First-principles data

According to DFT (r2SCAN), As$_4$CuFe$_3$Sr$_2$ [#132] has a density of 5.86 g/cm³, an energy above competing phases of 4 meV/atom, a cohesive energy of 3.94 eV/atom and a states at Fermi level of 0.07 per eV per atom. According to DFT (r2SCAN), Fe$_4$Hf$_5$Zn [#123] has a states at the Fermi level of 0.44 per eV per atom. According to r2SCAN+rVV10, Im-3m Na(110) on C2/m NbSb2(001) has a work of separation of 1.60 J/m², a shortest distance across of 3.01 Å and a contact potential of -1.79 eV. At the r2SCAN+D4 level, STa$_4$ [#129] shows a shear modulus of 64 GPa and a Young's modulus of 159 GPa. According to DFT (r2SCAN), Cu$_5$La$_4$Pd$_2$ [#10] has a reflectance (450 nm) of 46 %, a reflectance (550 nm) of 49 %, a reflectance (633 nm) of 55 % and a reflectance (650 nm) of 56 %. At the PET-OMAD-S (machine-learned potential) level, copper zinc germanium sulfide [#111] shows a lowest optical phonon at the zone centre (negative if imaginary) of 73.22 cm⁻¹. According to DFT (r2SCAN), AuCeMg [#189] (remark: the magnetic order is undecided) has a largest atomic moment of 1.07 μB, a magnetisation of 0.21 T, a size of the spin polarisation at Fermi level of 11 % and a lead of parallel spins over the best other order of 1 meV per magnetic atom. According to DFT (r2SCAN), monoclinic BiO$_3$Sr(11$\bar{3}$) surface has a surface energy of 0.71 J/m². At the phonons alone in r2SCAN, at 300 K level, MgHf4N5 [C2/m] shows a mean free path of electrons at 300 K in r2SCAN of 5.0 nm. At the DFT (r2SCAN) level, BaLiN$_3$U [#11] shows an energy above hull of 61 meV/atom, a cohesive energy of 5.16 eV/atom, a density of 7.35 g/cm³ and a formation energy with spin-orbit coupling of -1.277 eV/atom. At the DFT (r2SCAN) level, mercury(I) monofluorophosphate [#72] shows a highest polar longitudinal frequency of 1171 cm-1. At the DFT (r2SCAN) level, CuRhTe$_2$ [#164] shows an energy of formation of -0.24 eV per atom. At the r2SCAN+rVV10 level, Bi3Se4 [C2/m] shows an elastic constant (C11) of 50.5 GPa, an elastic constant (C12) of 34.0 GPa, an elastic constant (C13) of 33.7 GPa, an elastic constant (C22) of 60.1 GPa, an elastic constant (C23) of 36.8 GPa and an elastic constant (C33) of 53.1 GPa. At the DFT (r2SCAN) level, La2PdAl4Ge2 [I4/mmm] shows a reflectance (450 nm) of 49 %, a reflectance (550 nm) of 43 %, a reflectance (633 nm) of 44 % and a reflectance (650 nm) of 45 %. At the DFT (r2SCAN) level, Hf$_4$Ir$_3$Zn [#139] shows a field gradient Vzz (Hf) of -11.5 ×10²¹ V/m², a quadrupole coupling size (Hf) of 940 MHz, a highest NQR line (Hf) of 201 MHz, a field gradient Vzz (Zn) of -2.40 ×10²¹ V/m² and a field gradient's asymmetry (Zn) of 0.00. At the hybrid DFT (HSE06) level, O vacancy in cubic Y2O3 [Ia-3] (remark: at or just beyond a band edge in HSE06) shows a transition level above valence band (-1/-2) of 5.86 eV and a transition level below conduction band (-1/-2) of -0.20 eV.